First-principles data

[r2SCAN] Ba2Pt5Ga4 (Fmmm): bare Drude plasma energy = 3.10 eV, unscreened plasma energy (minimum over polarisation directions) = 2.11 eV, position of the lowest plasmon resonance = 11.74 eV, plasmonic FOM (−Re ε/Im ε) at 633 nm = 0.56, solar absorptance at zero transmittance = 40 %
[r2SCAN] CaIrZn (Imma): bare Drude plasma energy = 3.76 eV, unscreened plasma energy (minimum over polarisation directions) = 3.28 eV, position of the lowest plasmon resonance = 11.81 eV, plasmonic FOM (−Re ε/Im ε) at 633 nm = 0.32, solar absorptance at zero transmittance = 40 %, visible light transmittance of a 10 nm film = 31 %
[r²SCAN+rVV10] Ba3Pd2As3 (Cmcm): bare Drude plasma energy = 1.95 eV, unscreened plasma energy (minimum over polarisation directions) = 0.48 eV, position of the lowest plasmon resonance = 10.97 eV, solar absorptance at zero transmittance = 63 %, visible light transmittance of a 10 nm film = 40 %, spectral width of the hyperbolic regime = 0.52 eV
[r2SCAN] Ba3Ge4Ir4 (I-43m): bare Drude plasma energy = 2.74 eV, position of the lowest plasmon resonance = 12.59 eV, solar absorptance at zero transmittance = 54 %, visible light transmittance of a 10 nm film = 32 %, average interband contribution to Im(ε) in the 800–2500 nm range = 19
[r²SCAN+rVV10] Nb2SeS3 (R-3m): bare Drude plasma energy = 3.46 eV, unscreened plasma energy (minimum over polarisation directions) = 1.07 eV, position of the lowest plasmon resonance = 21.01 eV, solar absorptance at zero transmittance = 56 %, visible light transmittance of a 10 nm film = 66 %, spectral width of the hyperbolic regime = 0.40 eV
[r2SCAN] Ca3Pd8Pt (R-3m): bare Drude plasma energy = 3.17 eV, unscreened plasma energy (minimum over polarisation directions) = 2.46 eV, position of the lowest plasmon resonance = 8.84 eV, plasmonic FOM (−Re ε/Im ε) at 633 nm = 0.47, solar absorptance at zero transmittance = 37 %, visible light transmittance of a 10 nm film = 27 %
[r2SCAN] Au7Ba2In (P-4m2): bare Drude plasma energy = 4.20 eV, unscreened plasma energy (minimum over polarisation directions) = 3.83 eV, plasmonic FOM (−Re ε/Im ε) at 633 nm = 0.74, solar absorptance at zero transmittance = 38 %, visible light transmittance of a 10 nm film = 40 %, spectral width of the hyperbolic regime = 0.00 eV
[r²SCAN+rVV10] IrTe5 (C2/m): bare Drude plasma energy = 4.76 eV, unscreened plasma energy (minimum over polarisation directions) = 4.53 eV, position of the lowest plasmon resonance = 18.63 eV, plasmonic FOM (−Re ε/Im ε) at 633 nm = 0.41, solar absorptance at zero transmittance = 34 %, visible light transmittance of a 10 nm film = 24 %
[r2SCAN] Cu3MgZn9 (C2/m): bare Drude plasma energy = 5.69 eV, unscreened plasma energy (minimum over polarisation directions) = 5.42 eV, position of the lowest plasmon resonance = 12.44 eV, plasmonic FOM (−Re ε/Im ε) at 633 nm = 1.1, solar absorptance at zero transmittance = 22 %, visible light transmittance of a 10 nm film = 17 %
[r2SCAN] Fe4TaV (F-43m): bare Drude plasma energy = 3.13 eV, position of the lowest plasmon resonance = 9.69 eV, plasmonic FOM (−Re ε/Im ε) at 633 nm = 0.14, solar absorptance at zero transmittance = 39 %, visible light transmittance of a 10 nm film = 16 %, average interband contribution to Im(ε) in the 800–2500 nm range = 47
[r²SCAN+rVV10] Ba2Cu (I4/mmm): bare Drude plasma energy = 3.35 eV, unscreened plasma energy (minimum over polarisation directions) = 3.03 eV, position of the lowest plasmon resonance = 7.56 eV, plasmonic FOM (−Re ε/Im ε) at 633 nm = 0.53, solar absorptance at zero transmittance = 45 %, visible light transmittance of a 10 nm film = 52 %
[r2SCAN] Zr3N2 (R-3c): bare Drude plasma energy = 3.07 eV, unscreened plasma energy (minimum over polarisation directions) = 2.69 eV, position of the lowest plasmon resonance = 13.64 eV, solar absorptance at zero transmittance = 49 %, visible light transmittance of a 10 nm film = 38 %, spectral width of the hyperbolic regime = 0.00 eV